Calculated properties

DFT-r2SCAN run on LaCeAsO2 [I4mm] finished: unit-cell volume (10 atoms) = 192.6 Å³
DFT-r2SCAN run on gold cobalt phosphide AuCoP [#129] finished: unit-cell volume (Z = 2) = 83.75 Å³, volume per atom = 13.96 Å³
DFT-r2SCAN run on Mn2CoAl3 [P4/mmm] finished: unit cell volume (6 atoms) = 76.43 Å³
DFT-PBEsol run on niobium nickel silicide NbNiSi [#44] finished: unit-cell volume = 159.5 Å³, number of atoms in the cell = 12, volume per atom = 13.29 Å³
PET-MAD-S 1.6+D3(BJ) (machine-learned potential) run on Sb2Se3 [#62] finished: conventional cell volume (20 atoms) = 557.5 Å³
DFT-PBE run on KYHf2O6 [P4/mmm] finished: unit cell volume = 136.9 Å³, number of atoms in the cell = 10
DFT-PBEsol run on Ta2Ru2RhCo3 intermetallic [#12] finished: unit cell volume (Z = 2) = 209.2 Å³, volume per atom = 13.07 Å³
DFT-r2SCAN run on ScPtAl intermetallic [#74] finished: volume of the unit cell (Z = 4) = 202.9 Å³
MS2 run on Ru2MnGe [Fm-3m] finished: unit cell volume = 209.1 Å³, number of atoms in the cell = 16
DFT-r2SCAN run on FeCo2InGa3 [C2/m] (remark: doubtful) finished: unit cell volume (14 atoms) = 201.5 Å³
PET-OMAD-S (machine-learned potential) run on CuAl3 intermetallic [#15] finished: conventional cell volume = 235.2 Å³, number of atoms in the cell = 16
DFT-r2SCAN run on TaNbCN [#5] finished: unit cell volume (32 atoms) = 353.8 Å³
DFT-r2SCAN run on W3Si5Ge [#5] finished: volume of the unit cell (18 atoms) = 245.1 Å³
DFT-r2SCAN run on Rb4KTlCd2Ga2Se8 [#4] finished: cell volume V = 1156 Å³, number of atoms in the cell = 36
PET-OMat-S (machine-learned potential) run on Rb4Au2HCl [#10] finished: unit cell volume (Z = 1) = 312.4 Å³, volume per atom = 39.04 Å³
DFT-HSE06 run on nickel silicide NiSi [#12] finished: cell volume (16 atoms) = 188.9 Å³, volume per atom = 11.81 Å³